DFT results

Crystal & Symmetry & Method & Remark & Result \\
\hline
NiIn$_2$ & Fm$\bar{3}$m & HSE06 hybrid DFT & - & volume of the conventional unit cell 234.7 Å³; number of atoms in the cell 12 \\
Cs$_2$PdCl$_4$ & P4/mmm & AM05 & - & unit cell volume (Z = 1) 250.0 Å³; volume per atom 35.71 Å³ \\
Nb$_2$VO$_5$ & Pca2$_1$ & r2SCAN+U & - & unit cell volume (Z = 4) 368.0 Å³; volume per atom 11.50 Å³ \\
HgPb$_2$I$_3$Cl & Cm & r2SCAN meta-GGA & - & volume of the conventional unit cell 679.7 Å³; number of formula units Z 2 \\
LaAu$_9$Sn$_2$ & R$\bar{3}$m & r2SCAN meta-GGA & - & volume of the unit cell (hexagonal axes, Z = 3) 752.0 Å³; volume per atom 20.89 Å³ \\
SrCuBi & I4$_1$md & HSE06 hybrid DFT & - & volume of the conventional unit cell 341.6 Å³; number of atoms in the cell 12 \\
α-Ta$_5$Si$_3$ & - & r2SCAN meta-GGA & - & unit-cell volume (Z = 4) 505.3 Å³ \\
KFe$_3$O$_5$ & R32 & r2SCAN+U & - & volume of the conventional unit cell (hexagonal axes, 54 atoms) 631.8 Å³; volume per atom 11.70 Å³ \\
Na3AuO2 & Ibam & r2SCAN meta-GGA & - & conventional cell volume 347.3 Å³; number of formula units Z 4; volume per atom 14.47 Å³ \\
ordered PdTe$_{1.75}$S$_{0.25}$ & R3 & PET-OMat-S (machine-learned potential) & - & cell volume (hexagonal axes) 872.0 Å³; number of atoms in the cell 36; volume per atom 24.22 Å³ \\
Co$_3$IrAlGa$_3$ & Pmmm & r2SCAN meta-GGA & doubtful: the cells may be in different spin or electronic states, so their differences needn't come from the stated change & cell volume (Z = 1) 97.04 Å³; volume per atom 12.13 Å³ \\
K$_2$Sn$_2$O$_3$ & R$\bar{3}$m & DFT (PBEsol) & - & volume of the unit cell (hexagonal axes, 21 atoms) 446.7 Å³; volume per atom 21.27 Å³ \\
ErVO4 & I41/a & MACE-MPA-0 (machine-learned potential) & - & volume of the unit cell 290.0 Å³; number of formula units Z 4; volume per atom 12.08 Å³ \\
MgGaF$_5$ & C2/c & HSE06 hybrid DFT & - & unit cell volume (Z = 4) 336.1 Å³ \\
Sc$_2$Pt$_2$Al & Immm & PET-OMat-S (machine-learned potential) & - & volume of the unit cell (Z = 2) 184.9 Å³ \\
Mg2SiGeP3Bi & P1 & r2SCAN meta-GGA & - & cell volume 191.0 Å³; number of atoms in the cell 8; volume per atom 23.88 Å³ \\
YAl4N5 & I4/m & DFT-LDA & - & unit cell volume (Z = 2) 189.7 Å³ \\
SrCaRhGa & R3m & r2SCAN+rVV10 & - & unit cell volume (hexagonal axes, Z = 3) 361.8 Å³ \\
Ca$_8$MgZn$_2$ & C2/m & r2SCAN meta-GGA & - & unit-cell volume 763.8 Å³; number of formula units Z 2 \\
Mg$_{31}$ZrC$_{48}$ & Cm & r2SCAN meta-GGA & - & unit cell volume (160 atoms) 1744 Å³ \\
Si$_2$Te & Cmcm & r2SCAN+D4 & - & cell volume V (Z = 4) 312.5 Å³ \\
Sr$_2$CuRuO$_6$ & Cm & r2SCAN meta-GGA & - & unit cell volume (20 atoms) 238.0 Å³ \\
CdMg4O5 & I-4 & MACE-MPA-0 (machine-learned potential) & - & unit cell volume (20 atoms) 260.3 Å³; volume per atom 13.01 Å³ \\
ordered Mg$_{0.25}$Cd$_{0.75}$Te & Amm2 & r2SCAN meta-GGA & - & unit cell volume (16 atoms) 557.8 Å³; volume per atom 34.86 Å³ \\
TlI & Cmcm & revPBE & - & unit-cell volume (Z = 4) 355.6 Å³; volume per atom 44.45 Å³ \\
GdCuSi2 & Cmcm & r2SCAN meta-GGA & - & volume of the conventional unit cell 272.5 Å³; number of formula units Z 4 \\
Ga4NAs3 & Cm & r2SCAN meta-GGA & - & cell volume V 312.2 Å³; number of formula units Z 2; volume per atom 19.51 Å³ \\
Zr$_2$CuSn & P4/mmm & HSE12s & - & volume of the unit cell 79.26 Å³; number of formula units Z 1; volume per atom 19.82 Å³ \\
rock-salt CaO & - & DFT (PBEsol) & - & unit-cell volume 108.9 Å³; number of atoms in the cell 8 \\
CSi$_4$ & Imm2 & PET-MAD-S 1.6 (machine-learned potential) & - & unit cell volume (Z = 4) 309.3 Å³ \\
TbCuP$_2$ & I$\bar{4}$m2 & PET-OMat-S (machine-learned potential) & - & cell volume 142.7 Å³; number of atoms in the cell 8 \\
GeO$_2$ & Fddd & PBE+D3 & - & unit cell volume (48 atoms) 808.2 Å³ \\